Calculated properties

Task: estimate the DFT (r2SCAN) result for LaIr$_{4}$In intermetallic (No. 216).
Answer: Drude plasma frequency 3.29 eV, square root of the mean-square Fermi velocity 2.54 ×10⁵ m/s and product of resistivity and mean free path 12.3 ×10⁻¹⁶ Ω m²

Task: estimate the DFT (r2SCAN) result for SrIr$_{2}$GeSi (No. 129).
Answer: Drude plasma frequency 3.87 eV, square root of the mean-square Fermi velocity 4.78 ×10⁵ m/s, product of resistivity and mean free path 17.0 ×10⁻¹⁶ Ω m², lowest Drude plasma frequency 1.75 eV, largest principal value of ω$_{p}$ 4.58 eV and ρλ product along the best axis 12.3 ×10⁻¹⁶ Ω m²

Q: What does DFT (r2SCAN) give for the lanthanum ruthenium rhodium germanide La$_{2}$Ru$_{3}$RhGe$_{4}$ (No. 115)?
A: The Drude plasma frequency is 3.71 eV, the square root of the mean-square Fermi velocity is 4.95 ×10⁵ m/s, the product of resistivity and mean free path is 19.4 ×10⁻¹⁶ Ω m², the lowest Drude plasma frequency is 3.03 eV, the largest principal value of ω$_{p}$ is 4.80 eV and the ρλ product along the best axis is 13.5 ×10⁻¹⁶ Ω m².

Task: estimate the DFT (r2SCAN) result for GaZr4S8 (F-43m).
Answer: Drude plasma frequency 2.89 eV, square root of the mean-square Fermi velocity 3.73 ×10⁵ m/s and product of resistivity and mean free path 23.5 ×10⁻¹⁶ Ω m²

Task: estimate the DFT (r2SCAN) result for Ba$_{5}$Hg intermetallic (No. 12).
Answer: Drude plasma frequency 1.50 eV, square root of the mean-square Fermi velocity 2.29 ×10⁵ m/s, product of resistivity and mean free path 53.8 ×10⁻¹⁶ Ω m², lowest Drude plasma frequency 1.22 eV, largest principal value of ω$_{p}$ 1.90 eV and ρλ product along the best axis 36.3 ×10⁻¹⁶ Ω m²

Q: What does DFT (r2SCAN) give for the lanthanum aluminum germanide LaAl$_{3}$Ge$_{2}$ (No. 194)?
A: The Drude plasma frequency is 5.51 eV, the square root of the mean-square Fermi velocity is 7.86 ×10⁵ m/s, the product of resistivity and mean free path is 13.6 ×10⁻¹⁶ Ω m², the lowest Drude plasma frequency is 4.19 eV, the largest principal value of ω$_{p}$ is 6.07 eV and the ρλ product along the best axis is 11.5 ×10⁻¹⁶ Ω m².

Q: What does r2SCAN+rVV10 give for Ta3Te4Se2 (P3m1)?
A: The Drude plasma frequency is 1.82 eV, the square root of the mean-square Fermi velocity is 2.84 ×10⁵ m/s, the product of resistivity and mean free path is 44.5 ×10⁻¹⁶ Ω m², the lowest Drude plasma frequency is 0.12 eV, the largest principal value of ω$_{p}$ is 2.22 eV and the ρλ product along the best axis is 29.7 ×10⁻¹⁶ Ω m².

Task: estimate the DFT (r2SCAN) result for the magnesium cobalt arsenide MgCo$_{6}$As$_{4}$ (No. 187).
Answer: Drude plasma frequency 1.45 eV, square root of the mean-square Fermi velocity 2.00 ×10⁵ m/s, product of resistivity and mean free path 50.0 ×10⁻¹⁶ Ω m², lowest Drude plasma frequency 0.79 eV, largest principal value of ω$_{p}$ 2.25 eV and ρλ product along the best axis 22.0 ×10⁻¹⁶ Ω m²

Task: estimate the DFT (r2SCAN) result for PuAlSiH (No. 187).
Answer: Drude plasma frequency 0.57 eV, square root of the mean-square Fermi velocity 2.02 ×10⁵ m/s, product of resistivity and mean free path 317 ×10⁻¹⁶ Ω m², lowest Drude plasma frequency 0.48 eV, largest principal value of ω$_{p}$ 0.61 eV and ρλ product along the best axis 300 ×10⁻¹⁶ Ω m²

Q: What does DFT (r2SCAN) give for Ga (No. 12)?
A: The Drude plasma frequency is 10.72 eV, the square root of the mean-square Fermi velocity is 15.6 ×10⁵ m/s, the product of resistivity and mean free path is 6.96 ×10⁻¹⁶ Ω m², the lowest Drude plasma frequency is 10.07 eV, the largest principal value of ω$_{p}$ is 11.89 eV and the ρλ product along the best axis is 5.89 ×10⁻¹⁶ Ω m².

Q: What does DFT (r2SCAN) give for CrFe$_{5}$Al$_{6}$ intermetallic (No. 65)?
A: The Drude plasma frequency is 2.78 eV, the square root of the mean-square Fermi velocity is 2.75 ×10⁵ m/s, the product of resistivity and mean free path is 19.3 ×10⁻¹⁶ Ω m², the lowest Drude plasma frequency is 2.60 eV, the largest principal value of ω$_{p}$ is 2.91 eV and the ρλ product along the best axis is 18.2 ×10⁻¹⁶ Ω m².

Task: estimate the DFT (r2SCAN) result for CaMgIn2 (Fm-3m).
Answer: Drude plasma frequency 4.95 eV, square root of the mean-square Fermi velocity 8.55 ×10⁵ m/s and product of resistivity and mean free path 18.9 ×10⁻¹⁶ Ω m²